Computed values

Calculations on La1 Rh1 Sn2 (100) in Cmcm, orthorhombic (outermost layer La1 Rh1 Sn2, subsurface La1 Rh1 Sn2) with r²SCAN yield a WF of 3.88 eV.

Calculations on F13 V6 in P-1, triclinic with r2SCAN+U yield an electron effective mass me* along the b direction of 11 m0.

With SCAN, we obtain for Ga2 La3 P1 in Cmmm, orthorhombic a volume of 28.5 Å3/atom.

With r2SCAN+rVV10, we obtain for K3 Sb1 Te3 in P2_13, cubic an incompressibility of 13 GPa.

Calculations on O on P's site in BeZnSi2P4 in I-4 with r2SCAN with HSE06 band edges yield a (+/0) level relative to the valence band maximum of 1.39 eV, a donor ionization energy (+/0) of 0.58 eV, an acceptor ionization energy (0/−) of 1.40 eV and a (0/−) level's depth below the conduction band minimum of 0.57 eV.

Calculations on Ag2 Ba5 Zn1 in I4/mcm, tetragonal with r²SCAN (remark: metallic, and in good metals electrons carry most of the heat) yield a Pugh ratio (K/G) of 2.75, a longitudinal speed of sound of 2.30 km s⁻¹, a shear sound velocity of 1.14 km s⁻¹, an average acoustic velocity of 1.28 km s⁻¹, a TD of 110 K and a κL,min of 0.21 W/(m K).

With r2SCAN+rVV10, we obtain for Ba6Si2HBr3 in C2/m a hole eff. mass (5° from a) of 0.88 m0, an effective mass of holes in the b direction of 1.0 m0 and a hole effective mass at 5° from the normal to the ab plane of 11 m0.

With r²SCAN, we obtain for Pt2 Sc2 Si1 in C2/c, monoclinic an average Bader charge of Sc of 1.65 e, an average Bader charge of Pt of -1.59 e and an average Bader charge of Si of -0.12 e.